Simulation summary

r²SCAN gives a Mg atom occupying a Ga lattice site adjacent to a Cl atom occupying an O lattice site (Mg_Ga–Cl_O) in monoclinic Ga2O3 a binding energy (positive if they attract) (Cl_O(+1) + Mg_Ga(0) → Cl_O–Mg_Ga(+1)) of 0.33 eV and a binding energy (positive if they attract) (Cl_O(+1) + Mg_Ga(-1) → Cl_O–Mg_Ga(0)) of 0.65 eV.
HSE gives a Sr atom occupying a La lattice site adjacent to a F atom occupying an O lattice site (Sr_La–F_O) in A-La2O3 (remark: a level of F_O(0) may be missing) a binding energy (positive if they attract) (between neutral defects) of 4.74 eV.
HSE predicts that H at an interstitial site adjacent to a Mn atom occupying a Ga lattice site (H_i–Mn_Ga) in GaN (gallium nitride) has a binding energy (positive if they attract) (Fermi level at the valence band's top) of -0.49 eV, a binding energy (positive if they attract) (Fermi level at mid-gap) of 1.10 eV, a binding energy (positive if they attract) (Fermi level at the conduction band's bottom) of 0.37 eV and a binding energy (positive if they attract) (between neutral defects) of 2.70 eV.
HSE predicts that a Ti atom occupying a Hf lattice site adjacent to a S atom occupying an O lattice site (Ti_Hf–S_O) in baddeleyite-type HfO2 has a binding energy (positive if they attract) (S_O(+4) + Ti_Hf(0) → S_O–Ti_Hf(+4)) of 1.57 eV, a binding energy (positive if they attract) (S_O(+2) + Ti_Hf(0) → S_O–Ti_Hf(+2)) of 0.75 eV, a binding energy (positive if they attract) (S_O(0) + Ti_Hf(0) → S_O–Ti_Hf(0)) of 0.76 eV, a binding energy (positive if they attract) (S_O(0) + Ti_Hf(-1) → S_O–Ti_Hf(-1)) of 0.68 eV and a binding energy (positive if they attract) (S_O(0) + Ti_Hf(-2) → S_O–Ti_Hf(-2)) of 0.76 eV.
HSE gives Hf on In's site next to a vacancy of Ga in InGaZnO4 in P2/m (an ordered alloy) (remark: Hf_In–v_Ga can rearrange into a lower defect; the host may rearrange around v_Ga(0); v_Ga can rearrange into a lower defect) a binding energy (positive if they attract) (Fermi level at mid-gap) of 0.66 eV and a binding energy (positive if they attract) (between neutral defects) of 1.65 eV.
r²SCAN gives H at an interstitial site adjacent to an As atom occupying a Si lattice site (H_i–As_Si) in alpha-quartz SiO2 in P3_221 (remark: As_Si–H_i(+2) is lower with its parts further apart) a binding energy (positive if they attract) (As_Si(+1) + H_i(+1) → As_Si–H_i(+2)) of -1.39 eV.
HSE gives H at an interstitial site adjacent to a La atom occupying a Hf lattice site (H_i–La_Hf) in zircon-type HfSiO4 a binding energy (positive if they attract) (La_Hf(+1) + H_i(+1) → La_Hf–H_i(+2)) of 0.13 eV, a binding energy (positive if they attract) (La_Hf(0) + H_i(+1) → La_Hf–H_i(+1)) of 0.26 eV, a binding energy (positive if they attract) (La_Hf(-1) + H_i(+1) → La_Hf–H_i(0)) of 0.51 eV and a binding energy (positive if they attract) (La_Hf(-1) + H_i(-1) → La_Hf–H_i(-2)) of -0.07 eV.
HSE gives a Ga atom occupying a Hf lattice site adjacent to an Al atom occupying a Zr lattice site (Ga_Hf–Al_Zr) in ordered Hf0.5Zr0.5O2 in Pc (atomically ordered alloy) (remark: some electrons of Al_Zr–Ga_Hf(-4) may be the host's own; the host may rearrange around Al_Zr–Ga_Hf(-4); some electrons of Ga_Hf(-3) may be the host's own; the host may rearrange around Ga_Hf(-3)) a binding energy (positive if they attract) (Fermi level at the conduction band's bottom) of -0.06 eV.
HSE gives a P atom occupying a C lattice site adjacent to an Al atom occupying a Si lattice site (P_C–Al_Si) in 4H-SiC a binding energy (positive if they attract) (Al_Si(-1) + P_C(+1) → Al_Si–P_C(0)) of 0.49 eV.
PBE0 predicts that C on Al's site next to a vacancy of Al in alpha-Al2O3 in R-3c (remark: the host may rearrange around v_Al(+1); v_Al can rearrange into a lower defect) has a binding energy (positive if they attract) (C_Al(+1) + v_Al(+1) → C_Al–v_Al(+2)) of 1.21 eV.
HSE gives Ge on Si's site next to P on Si's site in beta-Si3N4 in P63/m a binding energy (positive if they attract) (Ge_Si(0) + P_Si(+1) → Ge_Si–P_Si(+1)) of 0.06 eV and a binding energy (positive if they attract) (Ge_Si(0) + P_Si(-1) → Ge_Si–P_Si(-1)) of 0.18 eV.
HSE gives a Cd atom occupying a Ga lattice site adjacent to a Cd atom occupying a Ga lattice site (Cd_Ga–Cd_Ga) in GaP (gallium phosphide) a binding energy (positive if they attract) (Cd_Ga(-1) + Cd_Ga(-1) + h⁺ → Cd_Ga–Cd_Ga(-1)) of 0.21 eV and a binding energy (positive if they attract) (Cd_Ga(-1) + Cd_Ga(-1) → Cd_Ga–Cd_Ga(-2)) of -0.38 eV.